Simulation summary

Ca2NiAlO5 (Ima2)
functional: r²SCAN
magnetic moment: 1.00 μB per formula unit

TaNiCo4 (F-43m)
functional: r²SCAN
remark: another spin order may be lower
net moment: 6.25 μB/formula unit

Nd2BeBO2 (Immm)
functional: r²SCAN
remark: 4f moments left out
total spin moment: 0.00 μB/formula unit

MnNiP (Pnma)
functional: r²SCAN
total spin moment: 0.00 μB/formula unit

LuSn2NbO6 (R-3)
functional: r²SCAN
magnetic moment: 0.00 μB/formula unit

HfTi2TaO8 (Pm)
functional: HSE06
remark: another spin order may be lower
magnetic moment: 1.00 μB per formula unit

Hf3Co2Pd (P4/mmm)
functional: r²SCAN
net magnetic moment: 0.00 μB/formula unit

Mn3CdGe2 (P6/mmm)
functional: PBEsol
remark: another spin order may be lower
net moment: 6.87 μB/formula unit

Rb2SrV2O6 (I4/mmm)
functional: r²SCAN
total spin moment: 0.00 μB/formula unit

Mn5Al (C2/m)
functional: r²SCAN
magnetic moment: 0.00 μB per formula unit

BiNbO4 (Pnna)
functional: r2SCAN+rVV10
net magnetic moment: 0.00 μB per formula unit

TiMnAl2 (P4/mmm)
functional: r²SCAN
net magnetic moment: 3.07 μB per formula unit

Y3As2Se (Immm)
functional: r²SCAN
magnetic moment: 0.00 μB per formula unit

Bi2TeS2 (Pnma)
functional: r2SCAN+rVV10
magnetic moment: 0.00 μB per formula unit

kagome FeSn (P6/mmm)
functional: PBE
remark: not the ground state
total spin moment per formula unit: 1.86 μB

Pb(SO4)F2 (P2_1/c)
functional: r2SCAN+rVV10
total spin moment: 0.00 μB per formula unit

Fr3MoF8 (I-42m)
functional: r2SCAN+U
net moment: 1.00 μB per formula unit

AgSn4Te4I (I4/m)
functional: r2SCAN+rVV10
magnetic moment: 0.00 μB per formula unit

MgTe (P-3m1)
functional: r2SCAN+rVV10
magnetic moment: 0.00 μB/formula unit

Ca4ZrSi4O14·5H2O (P1)
functional: r2SCAN+rVV10
total spin moment: 0.00 μB per formula unit

Al5As3Se3 (Pmm2)
functional: r2SCAN+rVV10
total spin moment: 0.00 μB per formula unit

Pb4GeTeS4 (R-3m)
functional: r2SCAN+rVV10
total magnetic moment per formula unit: 0.00 μB

NiV2O6 (C2/m)
functional: r2SCAN+U
remark: the magnetic order is undecided
magnetic moment per formula unit: 0.00 μB

Sc4FeSe (Pnma)
functional: r²SCAN
net magnetic moment: 0.00 μB per formula unit